First-principles data

Crystal, Space group, Method, Remark, Result
Zr2AgAl, I4/mmm, DFT-PBEsol, -, volume of the unit cell 151.5 Å³; number of atoms in the cell 8
UO2F2, R-3m, r2SCAN+rVV10, -, cell volume (hexagonal axes) 229.9 Å³; number of formula units Z 3
Ba2SrNb2O8, R-3m, DFT (r2SCAN), -, volume of the unit cell (hexagonal axes) 662.6 Å³; number of formula units Z 3
Ag2BeTe2, P-4m2, DFT (r2SCAN), -, cell volume 118.5 Å³; number of atoms in the cell 5
Mg2SnGeP4, I-4, SCAN+rVV10, -, conventional cell volume (16 atoms) 371.9 Å³
fcc Ar, Fm-3m, HSE06+D3, -, cell volume V 177.4 Å³; number of atoms in the cell 4; volume per atom 44.36 Å³
MgCo6Si6, P6/mmm, PET-OMat-S (machine-learned potential), -, unit-cell volume 154.9 Å³; number of atoms in the cell 13; volume per atom 11.92 Å³
TaMoS4, C2/m, PBE+D3(BJ), -, unit cell volume 431.9 Å³; number of atoms in the cell 24
KLi2AcBi2, P-3m1, PET-OMat-S (machine-learned potential), -, unit-cell volume (6 atoms) 195.1 Å³; volume per atom 32.51 Å³
MgSc2GeN4, I-42m, hybrid DFT (HSE06), -, unit cell volume 210.8 Å³; number of atoms in the cell 16; volume per atom 13.18 Å³
Ag2LuGaSe4, I-4, DFT (r2SCAN), -, unit-cell volume (Z = 2) 433.6 Å³
L12 LaPd3, Pm-3m, DFT (r2SCAN), -, cell volume V (4 atoms) 74.14 Å³
KSmS2, R-3m, MACE-MPA-0 (machine-learned potential), -, "volume of the unit cell (hexagonal axes, Z = 3) 330.1 Å³"
YAl2GaN4, Cmmm, DFT (r2SCAN), -, unit-cell volume 164.7 Å³; number of formula units Z 2
SbBAs2, P-3m1, r2SCAN+rVV10, -, unit-cell volume 157.8 Å³; number of formula units Z 2
stannite-type Cu2ZnGeTe4, -, hybrid DFT (HSE06), -, unit cell volume 439.4 Å³; number of atoms in the cell 16
SrPdO3, P63/mmc, DFT (r2SCAN), -, volume of the unit cell 135.3 Å³; number of formula units Z 2
Sr2Sb2O7, Cmcm, MACE-MPA-0+D3(BJ) (machine-learned potential), -, cell volume 631.5 Å³; number of formula units Z 4; volume per atom 14.35 Å³
WTiMoS6, P3m1, GFN1-xTB (tight binding), doubtful: it relaxed to a cell whose proportions differ from the given one's by over 8%, conventional cell volume (Z = 1) 153.5 Å³
Rb2S3, Cmc21, r2SCAN+rVV10, -, unit-cell volume (20 atoms) 589.2 Å³
TiPt2Ga, P63/mmc, DFT (r2SCAN), -, volume of the unit cell 128.2 Å³; number of formula units Z 2
CoTiO3, R-3, DFT-PBEsol, -, unit-cell volume (hexagonal axes) 298.8 Å³; number of atoms in the cell 30
C19H24Cl2N2O9, P1, r2SCAN+rVV10, -, conventional cell volume (Z = 1) 522.5 Å³; volume per atom 9.330 Å³
HfTaWN3, P3m1, WC, -, cell volume V (6 atoms) 64.20 Å³; volume per atom 10.70 Å³
SnGe3Te4, R3m, PET-MAD-S 1.6 (machine-learned potential), -, conventional cell volume (hexagonal axes) 712.7 Å³; number of formula units Z 3
GeInSbTe4, I-4m2, DFT (LDA), -, volume of the unit cell (14 atoms) 420.0 Å³
IrCo2CuAl4, R-3m, MACE-MPA-0 (machine-learned potential), -, volume of the conventional unit cell (hexagonal axes) 300.3 Å³; number of formula units Z 3
TaMoRuPt, Pmmm, DFT-PBEsol, -, unit cell volume 60.40 Å³; number of atoms in the cell 4
Ga2PbBr6, R3, HSE06+D3, -, cell volume (hexagonal axes) 964.0 Å³; number of atoms in the cell 27
TaNbC2, P-6m2, DFT (LDA), -, cell volume (4 atoms) 50.97 Å³
CsGeIBr2, P31, r2SCAN+rVV10, -, volume of the unit cell (15 atoms) 563.2 Å³
Ag6SiMoO8, R3, PBEsol+U, doubtful: it relaxed to a cell whose proportions differ from the given one's by over 8%, cell volume (hexagonal axes) 690.2 Å³; number of atoms in the cell 48